First-principles data

When the (10-17) surface of Mn3FeCo4Sb2 (R-3m) is calculated with DFT-r2SCAN, the surface energy is 1.7 J/m².